Simulation summary

Sr2Sn [Pnma], temperature: 600, bands: hse06, carriers: electrons, doping: 19
functional: AMSET without the carriers' screening of phonons (r²SCAN's bands fitted to HSE06's, with spin-orbit coupling)
Seebeck coefficient with 10¹⁹ electrons per cm³ at 600 K by AMSET: -269 μV/K
peak power factor with electrons at 600 K by AMSET: 13.3 μW/(cm K²)
peak power factor with electrons at 600 K by AMSET along the best axis: 16.4 μW/(cm K²)
ratio of the best axis's peak power factor with electrons at 600 K by AMSET to the worst axis's at that doping: 2.0
peak figure of merit with electrons at 600 K for an assumed lattice: 0.45

monoclinic Zn$_{2}$Sn$_{2}$Sb$_{3}$P [C2], temperature: 600, carriers: electrons, doping: 19
functional: AMSET, without screening, in r²SCAN with spin-orbit coupling
Seebeck coefficient with 10¹⁹ electrons per cm³ at 600 K by AMSET: -240 μV/K